Calculated properties

HSE12s run on ordered TiPdGe0.5Si0.5 (R3m, rhombohedral) finished: computed band gap = 0.83 eV
r2SCAN and r2SCAN+rVV10 run on BaCa2Te3 (P-3m1, trigonal) finished: electronic permittivity = 5.83, ionic permittivity = 5.59, refractive index = 2.42, birefringence = 0.021, reflectance below the gap = 0.172, electronic polarisability = 31.3 Å³ per formula unit
r2SCAN+rVV10 with HSE06 band edges run on barium oxide (100) (Fm-3m)/copper tantalum selenide (100) (P-43m) heterojunction finished: valence offset (film less substrate) = 0.0447 eV, conduction offset (film less substrate) = 0.877 eV
r²SCAN run on AgInNpS4 (Imma) finished: nearest neighbours (Ag–S) = 2.56 Å, nearest neighbours (In–S) = 2.62 Å, nearest neighbours (Np–S) = 2.70 Å
r2SCAN+SOC run on Na3HO (P21/m, monoclinic) finished: valence spin splitting = 0.00 meV, valence spin splitting coefficient α = 0.00 eV Å, conduction spin splitting = 0.00 meV, conduction spin splitting coefficient α = 0.00 eV Å
r²SCAN run on YTaNbIr2 (I-4m2, tetragonal) finished: energy of formation = -0.68 eV/atom
r²SCAN run on CaP2N4 (Cc, monoclinic), at 600 K finished: lattice thermal conductivity = 3.9 W/(m K), isotopically pure lattice thermal conductivity = 3.9 W/(m K), lattice thermal conductivity in 100 nm grains = 3.4 W/(m K), lattice thermal diffusivity = 1.3 mm²/s, isochoric heat capacity = 2.98 MJ/(m³ K), heat capacity weighted anharmonic linewidth percent of frequency = 2.4
r2SCAN+rVV10 shifted to the HSE06 gap run on CsBiHgTe3 (Cmcm, orthorhombic) finished: refractive index at long wavelengths = 3.38, electronic permittivity = 11.5, refractive index at 589 nm = 3.95, birefringence at long wavelengths = 0.797, birefringence at 589 nm = 0.980, onset of direct absorption at 1 per μm = 1.47 eV
HSE06 run on KHg2MnBr8 (P-1, triclinic) finished: computed least direct gap = 1.40 eV, computed band gap with spin-orbit coupling = 1.15 eV
r²SCAN run on TaNbIrPt (Pmmm) finished: states at the Fermi level = 0.64 per eV per atom
r2SCAN with HSE06 band edges run on ZrIr2 on InAs(001) (remark: this method failed its lab check) finished: electron barrier = -0.53 eV, hole barrier = 0.78 eV
PBEsol run on CaNi2GaSi (I4mm, tetragonal) finished: bulk modulus = 99 GPa
LDA (VWN) run on Ti3Mo2 (R-3m, rhombohedral), -1% biaxial strain in the (0001) plane finished: density of states within about 0.2 eV of the Fermi level = 1.311 states/eV per atom
PBEsol run on ZnTl2SiSe4 (I-42m, tetragonal) finished: hole mass (harmonic mean over directions) = 0.504 m_e, shear modulus (Hill average) = 14.89 GPa, Young's modulus (Hill average) = 38.85 GPa, elastic constant C11 = 48.88 GPa, elastic constant C12 = 22.16 GPa
r2SCAN+rVV10 shifted to the HSE06 gap run on Cs3ScNp2Se6 (C2/m) finished: refractive index at 589 nm (perpendicular to the ab plane) = 2.40, refractive index at 589 nm (along b) = 3.03, refractive index at 589 nm (along a) = 3.04
r²SCAN run on Cu2AgZn (Cmcm, orthorhombic) finished: energy of formation = 0.01 eV/atom